First-principles data

We ran LDA on LiBr (Pm3̄m) and found that its energy relative to wurtzite is 244.8 meV/atom.